DFT results

NaAg2 (Fd-3m) | MACE-MPA-0 (machine-learned potential) | volume of the conventional unit cell 528.1 Å³ | number of atoms in the cell 24 | volume per atom 22.01 Å³
CoPt3Ni4 (P4/mmm) | r2SCAN | volume of the conventional unit cell (Z = 1) 100.3 Å³
PuSe (#166) | r2SCAN | volume of the conventional unit cell (hexagonal axes) 153.2 Å³ | number of formula units Z 3
LuOsO4 (P-1) | r2SCAN | volume of the conventional unit cell 283.2 Å³ | number of atoms in the cell 24 | volume per atom 11.80 Å³
hexagonal Ag2O (P-3m1) | r2SCAN | volume of the conventional unit cell (3 atoms) 42.70 Å³
ZrP2Se6 (R3) | r2SCAN | volume of the conventional unit cell (hexagonal axes) 785.2 Å³ | number of formula units Z 3
Pt2Co3 (R-3m) | r2SCAN | volume of the conventional unit cell (hexagonal axes) 193.9 Å³ | number of atoms in the cell 15
Al$_3$InSi$_2$S$_2$ (#5) | PET-MAD-S 1.6 (machine-learned potential) | volume of the conventional unit cell 365.3 Å³ | number of atoms in the cell 16
Li$_3$Cd (#225) | LDA | volume of the conventional unit cell 264.7 Å³ | number of atoms in the cell 16
Rh$_3$Pt (#123) | PBEsol | volume of the conventional unit cell (4 atoms) 55.89 Å³
Li$_3$LaBi$_2$ (#164) | HSE06 | volume of the conventional unit cell (Z = 1) 145.4 Å³ | volume per atom 24.24 Å³
CSi$_3$ (#143) | PBE | volume of the conventional unit cell 179.6 Å³ | number of atoms in the cell 12